Simulation summary

Formula & Symmetry & Method & Total magnetic moment per formula unit [μB] \\
\hline
orthorhombic UCoB4 & Pbam, orthorhombic & r2SCAN & 0.00 \\